Within HSE06+D3(BJ), Al4Se3S3 in Cm is found to have a cell volume V of 404.7 Å³ and a number of formula units Z of 2.
Within PBEsol, Sr4Hf3O10 in No. 139 is found to have a cell volume V (34 atoms) of 484.4 Å³.
Within r²SCAN+rVV10, SrHgO2 in No. 166 is found to have a cell volume V (hexagonal axes) of 238.2 Å³ and a number of atoms in the cell of 12.
CuC2N3 in Cmcm was studied in r²SCAN+D3(BJ), where its cell volume V equals 304.9 Å³ and its number of formula units Z equals 4.
Within WC, Zr3In in No. 47 is found to have a cell volume V of 87.90 Å³ and a number of atoms in the cell of 4.
IrHCl6 in No. 12 was studied in r²SCAN+rVV10, where its cell volume V (16 atoms) equals 344.6 Å³.
Within HSE06, Cs4KH5 in No. 166 is found to have a cell volume V (hexagonal axes) of 921.0 Å³ and a number of atoms in the cell of 30.
Within PET-MAD-S 1.6 (machine-learned potential), YInF6 in R-3 is found to have a cell volume V (hexagonal axes, 24 atoms) of 421.6 Å³ and a volume per atom of 17.57 Å³.
UCoSb2 in P4/nmm was studied in LDA (remark: not the ground state; doubtful), where its cell volume V (Z = 2) equals 157.8 Å³.
Sr7Sn23Sb2O32 in No. 1 was studied in HSE06, where its cell volume V (64 atoms) equals 1213 Å³.
Within MACE-MPA-0+D3(BJ) (machine-learned potential), LuGa3O6 in No. 8 is found to have a cell volume V of 235.9 Å³ and a number of formula units Z of 2.
Sr2Cu2CoO2Se2 in I4/mmm was studied in r2SCAN, where its cell volume V (Z = 2) equals 301.7 Å³ and its volume per atom equals 16.76 Å³.
CoBi2O6 in No. 162 was studied in r²SCAN+rVV10, where its cell volume V equals 111.5 Å³ and its number of atoms in the cell equals 9.
Within SevenNet-l3i5 (machine-learned potential), AgSc4AlSe8 in P-42m is found to have a cell volume V (14 atoms) of 429.9 Å³.
Pb3Te2Br2 in No. 12 was studied in PET-MAD-S 1.6 (machine-learned potential), where its cell volume V (Z = 2) equals 542.4 Å³.
PbSb3OSe4F in No. 12 was studied in HSE06+D3, where its cell volume V equals 918.8 Å³, its number of formula units Z equals 4 and its volume per atom equals 22.97 Å³.
Au9Sn in C2/m was studied in r2SCAN, where its cell volume V equals 361.8 Å³ and its number of atoms in the cell equals 20.
Au3InSb2 in I4/mmm was studied in rev-vdW-DF2, where its cell volume V (Z = 2) equals 286.7 Å³.
Cu2ZnGeTe2S2 in No. 42 was studied in PBEsol, where its cell volume V equals 708.7 Å³, its number of atoms in the cell equals 32 and its volume per atom equals 22.15 Å³.
TaWAl2 in No. 6 was studied in r2SCAN, where its cell volume V equals 63.34 Å³, its number of atoms in the cell equals 4 and its volume per atom equals 15.84 Å³.
Within HISS, Ta2Ru in No. 69 is found to have a cell volume V (Z = 4) of 195.5 Å³.
ThSi2-type yttrium disilicide in No. 141 was studied in PBEsol, where its cell volume V equals 224.5 Å³ and its number of formula units Z equals 4.
Within vdW-DF-cx, zirconia in No. 137 is found to have a cell volume V of 67.20 Å³ and a number of formula units Z of 2.
Within MS2, zinc-blende GaSb in F-43m is found to have a cell volume V of 228.2 Å³ and a number of formula units Z of 4.
Within PET-OMat-S+D3(BJ) (machine-learned potential), Hf2Zr2SnS10 in No. 12 is found to have a cell volume V (30 atoms) of 657.3 Å³ and a volume per atom of 21.91 Å³.
Within SevenNet-l3i5 (machine-learned potential), Ba5Sr3Au4 in Cm is found to have a cell volume V (24 atoms) of 1226 Å³.
Al5Sb3As2 in I-4m2 was studied in PET-MAD-S 1.6 (machine-learned potential), where its cell volume V (20 atoms) equals 535.3 Å³.
ScPdPtSn in No. 216 was studied in HSE06, where its cell volume V equals 280.5 Å³ and its number of atoms in the cell equals 16.
BiCu2O4 in No. 88 was studied in PBE, where its cell volume V equals 336.3 Å³, its number of formula units Z equals 4 and its volume per atom equals 12.01 Å³.
Within r²SCAN+U, CrSbF8 in No. 15 is found to have a cell volume V (Z = 4) of 689.6 Å³ and a volume per atom of 17.24 Å³.
C5FeO5 in C2/c was studied in r²SCAN+D3(BJ), where its cell volume V equals 661.8 Å³ and its number of atoms in the cell equals 44.
CoTi2 in No. 225 was studied in PET-OMat-S (machine-learned potential), where its cell volume V equals 194.0 Å³ and its number of formula units Z equals 4.